Simulation summary

formula & symmetry & case & method & cleaving energy [J m⁻²] \\
\hline
S6 Sn2 Ti1 & #12 & 2D sheet, 1 layer & LDA & 0.30 \\
As1 Ge1 Se1 & #52 & 2D sheet, 3 layers & LDA & 0.27 \\
Se1 Te1 W1 & #160 & 2D sheet, 4 layers & r²SCAN+D3(BJ) & 0.54 \\
CrOCl (chromium(III) oxychloride) & #59 & 2D sheet, 1 layer & r²SCAN+rVV10 & 0.24 \\
ZnI2 (zinc iodide) & #137 & 2D sheet, 3 layers & r²SCAN+D3(BJ) & 0.21 \\
S1 Sn1 Te1 & #156 & 2D sheet, 3 layers & PBE+D3(BJ) & 0.42 \\
Se2 Sn1 Zn1 & #160 & 2D sheet, 1 layer & LDA & 0.24 \\
ordered Zr0.5Ti0.5Se2 & #10 & 2D sheet, 2 layers & LDA & 0.28 \\